First-principles data

## Ca2Ni2Zn3 (C2/m)
r2SCAN results
remark: metallic, and in good metals electrons carry most of the heat
electronic thermal conductivity from the Wiedemann–Franz law at room temperature: 41 W/m·K
bulk-to-shear modulus ratio: 2.06
speed of longitudinal sound waves: 4.57 km/s
transverse speed of sound: 2.48 km/s
mean sound speed: 2.77 km/s
Debye temp.: 315 K
minimum lattice thermal conductivity: 0.77 W/m·K

## Nd5Sb3 (P63/mcm)
r²SCAN+rVV10 results
remark: metallic, and in good metals electrons carry most of the heat
κ_e at room temperature (Wiedemann–Franz, r2SCAN): 10 W/m·K
bulk-to-shear modulus ratio: 1.82
speed of longitudinal sound waves: 3.92 km/s
transverse speed of sound: 2.21 km/s
mean sound speed: 2.46 km/s
Debye temp.: 235 K
minimum lattice thermal conductivity: 0.48 W/m·K

## YPd7 (Fm-3m)
r2SCAN results
remark: metallic, and in good metals electrons carry most of the heat
electronic thermal conductivity from the Wiedemann–Franz law at room temperature: 64 W/m·K
bulk-to-shear modulus ratio: 3.32
speed of longitudinal sound waves: 4.52 km/s
transverse speed of sound: 2.09 km/s
mean sound speed: 2.36 km/s
Debye temp.: 279 K
minimum lattice thermal conductivity: 0.76 W/m·K

## Au2SnSb (P4/mmm)
r2SCAN results
remark: metallic, and in good metals electrons carry most of the heat
electronic thermal conductivity from the Wiedemann–Franz law at room temperature: 65 W/m·K
bulk-to-shear modulus ratio: 4.53
speed of longitudinal sound waves: 3.13 km/s
transverse speed of sound: 1.29 km/s
mean sound speed: 1.46 km/s
Debye temp.: 153 K
minimum lattice thermal conductivity: 0.39 W/m·K

## Au2In3Sn (R3m)
r2SCAN results
remark: metallic, and in good metals electrons carry most of the heat
electronic thermal conductivity from the Wiedemann–Franz law at room temperature: 63 W/m·K
bulk-to-shear modulus ratio: 3.54
speed of longitudinal sound waves: 3.12 km/s
transverse speed of sound: 1.41 km/s
mean sound speed: 1.59 km/s
Debye temp.: 164 K
minimum lattice thermal conductivity: 0.40 W/m·K

## CoGe2 (cobalt digermanide) (Cmce)
r2SCAN results
remark: metallic, and in good metals electrons carry most of the heat
electronic thermal conductivity from the Wiedemann–Franz law at room temperature: 40 W/m·K
bulk-to-shear modulus ratio: 1.86
speed of longitudinal sound waves: 5.59 km/s
transverse speed of sound: 3.13 km/s
mean sound speed: 3.48 km/s
Debye temp.: 429 K
minimum lattice thermal conductivity: 1.1 W/m·K

## Nb4CuSi (P4/mcc)
r2SCAN results
remark: metallic, and in good metals electrons carry most of the heat
electronic thermal conductivity from the Wiedemann–Franz law at room temperature: 10 W/m·K
bulk-to-shear modulus ratio: 2.08
speed of longitudinal sound waves: 6.32 km/s
transverse speed of sound: 3.42 km/s
mean sound speed: 3.82 km/s
Debye temp.: 450 K
minimum lattice thermal conductivity: 1.1 W/m·K

## Y6PtS5 (C2/m)
r2SCAN results
remark: metallic, and in good metals electrons carry most of the heat
electronic thermal conductivity from the Wiedemann–Franz law at room temperature: 12 W/m·K
bulk-to-shear modulus ratio: 1.61
speed of longitudinal sound waves: 5.25 km/s
transverse speed of sound: 3.06 km/s
mean sound speed: 3.39 km/s
Debye temp.: 361 K
minimum lattice thermal conductivity: 0.81 W/m·K